Computed values

When tetragonal BiIn₂Sn₂ (I4/mmm, No. 139) is calculated with r²SCAN+rVV10, the states at Fermi level with spin-orbit coupling is 0.49 per eV per atom. We ran r²SCAN+SOC on monoclinic O₂S₃Sb₂Sr₂ (C2/m, No. 12) and found that its undoped conductivity over relaxation time (600 K) is 2.4e-05 ×10¹⁸ per Ω m s and its undoped conductivity over relaxation time (900 K) is 0.0031 ×10¹⁸ per Ω m s.